Q: What does r²SCAN give for BaInGa2 (Pnma)?
A: The energy above hull is 32 meV/atom, the cohesive energy is 3.06 eV/atom, the states at Fermi level is 0.36 per eV per atom, the unenhanced Sommerfeld coefficient is 3.40 mJ/(mol K²) and the density is 6.01 g/cm³.

Q: What does r²SCAN give for Cu2MgCr4S8 (R-3m)?
A: The isochoric heat capacity (50 K) is 57 J/(mol K), the isochoric heat capacity (100 K) is 165 J/(mol K), the isochoric heat capacity (200 K) is 290 J/(mol K), the isochoric heat capacity (298 K) is 332 J/(mol K), the isochoric heat capacity (600 K) is 363 J/(mol K) and the isochoric heat capacity (1000 K) is 370 J/(mol K).